Calculated properties

* RhFe<sub>2</sub> [I4/mmm]: r2SCAN mean Bader charge on iron atoms 0.34 e, mean Bader charge on rhodium atoms -0.68 e
* CuFeSc<sub>2</sub>C [P4/mmm]: r2SCAN mean Bader charge on scandium atoms 1.61 e, mean Bader charge on iron atoms -0.01 e, mean Bader charge on copper atoms -1.32 e, mean Bader charge on carbon atoms -1.89 e
* Hf<sub>2</sub>S [P6<sub>3</sub>/mmc]: r2SCAN mean Bader charge on hafnium atoms 0.72 e, mean Bader charge on sulfur atoms -1.44 e
* Mn2FeGeN [P4/mmm]: r2SCAN mean Bader charge on manganese atoms 0.88 e, mean Bader charge on iron atoms 0.64 e, mean Bader charge on germanium atoms -0.78 e, mean Bader charge on nitrogen atoms -1.62 e